Computed values

HgPb3S2Se2 [Pmm2, No. 25] by PET-OMAD-S (machine-learned potential) → cell volume 205.1 Å³, number of atoms in the cell 8
SrScP [P4/nmm] by PET-OMAD-S (machine-learned potential) → cell volume 163.4 Å³, number of formula units Z 2
Sc2PtBe [Fm-3m, No. 225] by r²SCAN → cell volume (Z = 4) 271.4 Å³
B2 MgLi [Pm-3m, No. 221] by PBEsol → cell volume 39.71 Å³, number of formula units Z 1
Zr3TiO4S4 [P4mm, No. 99] by HSE06 → cell volume (12 atoms) 157.2 Å³
SbNbTe4 [Cmmm, No. 65] by MACE-MPA-0 (machine-learned potential) (remark: doubtful: it relaxed to a cell whose proportions differ from the given one's by over 8%) → cell volume (Z = 2) 404.4 Å³
Cu3I2ClBr6 [C2/m, No. 12] by r²SCAN → cell volume 662.1 Å³, number of formula units Z 2
terbium iron garnet (Tb3Fe5O12) by r2SCAN+D3 → cell volume 1882 Å³, number of formula units Z 8
zincblende ScN by WC → cell volume 113.3 Å³, number of formula units Z 4
Y5Mo2O12 [C2/m, No. 12] by r2SCAN+rVV10 → cell volume 496.3 Å³, number of formula units Z 2
Al2C [P-3] by r²SCAN → cell volume 795.7 Å³, number of formula units Z 21
LiAg2(BF4)F2 [P1, No. 1] by r²SCAN → cell volume (10 atoms) 126.9 Å³
KRbSr2Cl6 [Cmmm, No. 65] by PET-MAD-S 1.6 (machine-learned potential) → cell volume (20 atoms) 673.5 Å³, volume per atom 33.68 Å³
2H-SiC [P6_3mc, No. 186] by r2SCAN+D4 → cell volume (Z = 2) 41.07 Å³
RaBaSe2 [R-3m, No. 166] by r²SCAN → cell volume (hexagonal axes, 12 atoms) 460.8 Å³
3R-TaS2 by r2SCAN+D3(BJ) → cell volume (hexagonal axes) 174.8 Å³, number of atoms in the cell 9
ScAl2InO6 [R3, No. 146] by PBEsol → cell volume (hexagonal axes) 299.7 Å³, number of atoms in the cell 30
LiAgTaNbO6 [R3, No. 146] by MACE-MPA-0 (machine-learned potential) → cell volume (hexagonal axes, Z = 3) 361.2 Å³
Sc6AsN5 [P31m, No. 157] by SevenNet-l3i5 (machine-learned potential) → cell volume 192.1 Å³, number of atoms in the cell 12, volume per atom 16.01 Å³
KCuCl2 [R-3m, No. 166] by PBEsol → cell volume (hexagonal axes) 423.2 Å³, number of formula units Z 3, volume per atom 35.27 Å³
Sr2CrWO6 double perovskite [I4/m, No. 87] by PBEsol → cell volume 234.9 Å³, number of formula units Z 2
LiCaAuSn [F-43m] by PBEsol → cell volume (Z = 4) 317.9 Å³
Bi4STe5 [Cm, No. 8] by MACE-MPA-0+D3(BJ) (machine-learned potential) → cell volume 652.2 Å³, number of formula units Z 2
CFN [P4/nmm, No. 129] by r2SCAN+D3(BJ) → cell volume 102.1 Å³, number of atoms in the cell 6